We ran r²SCAN on TiNiPtZn (space group I-4m2, #119) and found that its calculated band gap with SOC is 0.00 eV. When Co3RhIr2 (space group P21/m) is calculated with r²SCAN, the calculated band gap with SOC is 0.00 eV. We ran r²SCAN on HfMo<sub>2</sub>Mn<sub>9</sub> (space group Cm, #8) and found that its calculated band gap with SOC is 0.00 eV. We ran r²SCAN on Ti3WAl (space group C2/m) and found that its calculated band gap with SOC is 0.00 eV.